| crystal | space group | case | functional | remark | result |
|---|---|---|---|---|---|
| Ca2ZnAsN | P21/m | - | r2SCAN meta-GGA | - | electron–LO-phonon coupling constant αe 1.22; electron polaron binding energy Ep 51 meV; electron effective mass including polaronic renormalisation 1.1 m_0; hole polaron coupling constant (Froehlich alpha) 0.830; hole polaron binding energy 34 meV; m_pol (holes) 0.32 m_0 |
| strontium tungsten nitride (SrWN₃) | P1, No. 1 | holes | r2SCAN with spin–orbit coupling | The undoped crystal's own electrons and holes change the coefficient by 10 μV/K or more up to 10¹⁸ per cm³ at 900 K, and the second set's often at heavier doping and lower temperature too. Those values hang on the gap, and on giving electrons and holes the same relaxation time. r2SCAN usually makes a gap too narrow. HSE06 gives these bands a gap of 1.92 eV | Seebeck coefficient S at T = 600 K and doping concentration 1e+18 cm⁻³ 748 μV/K; Seebeck coefficient S at T = 600 K and doping concentration 1e+19 cm⁻³ 549 μV/K; Seebeck coefficient S at T = 600 K and doping concentration 1e+20 cm⁻³ 351 μV/K; Seebeck coefficient S at T = 600 K and doping concentration 1e+21 cm⁻³ 156 μV/K |
| thallium neodymium sulfide (TlNdS₂) | R3̄m, No. 166 | S vacancy defect | r2SCAN+rVV10 with HSE06 band edges | - | spectral width of the emission at T = 300 K (e⁻ capture, initial q = +2) 0.35 eV |
| yttrium cobalt indium carbide (Y₂Co₂In₂C) | C2/m, No. 12 | - | r2SCAN meta-GGA | - | bulk modulus B0 84 GPa |